Computed values

When Na6HgTe3 in I4/mmm is calculated with r2SCAN+rVV10, the cell volume V is 595.4 Å³, the number of formula units Z is 2 and the volume per atom is 29.77 Å³. When Nb2Pd2LiAg in Amm2 is calculated with r2SCAN, the cell volume is 191.8 Å³ and the number of formula units Z is 2. When ScCuP2 in Fmm2 is calculated with r2SCAN, the conventional cell volume (Z = 8) is 484.8 Å³ and the volume per atom is 15.15 Å³. When ScIn3Bi2O4 in Amm2 is calculated with HSE06, the unit cell volume is 375.9 Å³ and the number of formula units Z is 2. We ran r2SCAN on Y2CoSi in Amm2 and found that its volume of the unit cell (8 atoms) is 173.4 Å³. When hcp Ir in P63/mmc is calculated with PBE, the volume of the conventional unit cell is 29.17 Å³ and the number of atoms in the cell is 2. We ran PET-MAD-S 1.6 (machine-learned potential) on LiY2Zn8In in Pmmm and found that its volume of the conventional unit cell is 215.5 Å³, its number of formula units Z is 1 and its volume per atom is 17.96 Å³. When ScYAlN3 in P3m1 is calculated with MACE-MPA-0 (machine-learned potential), the unit cell volume (6 atoms) is 69.32 Å³. We ran r2SCAN+U on Ba5Co5O14 in P-3m1 and found that its unit cell volume is 330.0 Å³, its number of atoms in the cell is 24 and its volume per atom is 13.75 Å³. When zinc-blende scandium mononitride is calculated with MS2, the unit-cell volume is 117.2 Å³, the number of formula units Z is 4 and the volume per atom is 14.66 Å³. When L12 LaPd3 is calculated with LDA, the volume of the conventional unit cell is 69.85 Å³ and the number of atoms in the cell is 4. We ran PET-OMat-S (machine-learned potential) on CaLaAuGa in F-43m and found that its unit cell volume is 415.0 Å³ and its number of formula units Z is 4.